First-principles data

CoPa2O6 (#139) was studied in r²SCAN+U, where its maximum magnetic moment on an individual atom equals 2.70 μB, its magnetisation μ0M equals 0.00 T and its lowest energy among non-FM spin configurations, referenced to FM equals -2.5 meV per magnetic atom.